triiron tetraselenide [C2/m, monoclinic] was studied in r2SCAN meta-GGA, where its elastic constant C46 equals 14.5 GPa.

Sr₄YTe₅ [I4/m, tetragonal] was studied in r2SCAN+rVV10, where its elastic constant C16 equals 14.4 GPa.

Sc₅TaRh₆ [Cmmm, orthorhombic] was studied in r2SCAN meta-GGA, where its elastic constant C11 equals 219 GPa, its elastic constant C12 equals 97.6 GPa, its elastic constant C13 equals 146 GPa, its elastic constant C22 equals 211 GPa, its elastic constant C23 equals 148 GPa and its elastic constant C33 equals 176 GPa.

Within r2SCAN meta-GGA, La2In3Ge3 [Pmmm] is found to have an elastic constant C11 of 98.2 GPa, an elastic constant C12 of 48.2 GPa, an elastic constant C13 of 43.8 GPa, an elastic constant C22 of 95.4 GPa, an elastic constant C23 of 41.5 GPa and an elastic constant C33 of 108 GPa.